Computed values

At the MACE-MPA-0 (machine-learned potential) level, AsTaO4 (Cmmm) shows a cell volume of 150.2 Å³ and a number of atoms in the cell of 12. According to DFT (r2SCAN), ZrPt7 (Fm-3m) has a cell volume of 507.2 Å³ and a number of atoms in the cell of 32. According to DFT (r2SCAN), BeMnF6 (Imm2) has a cell volume (Z = 2) of 203.7 Å³. According to r2SCAN+rVV10, CsRbMgFeH6 (P3m1) has a cell volume (10 atoms) of 153.1 Å³. According to PET-OMat-S (machine-learned potential), IrO2 (P4_2/mnm) has a cell volume (6 atoms) of 65.82 Å³. At the DFT (r2SCAN) level, K2PbF6 (P-3m1) shows a cell volume (Z = 1) of 143.2 Å³. According to DFT (r2SCAN), rosiaite (PbSb2O6) has a cell volume (Z = 1) of 132.5 Å³ and a volume per atom of 14.72 Å³. According to SevenNet-l3i5 (machine-learned potential), Ca3VO4 (P2/c) has a cell volume (16 atoms) of 210.2 Å³.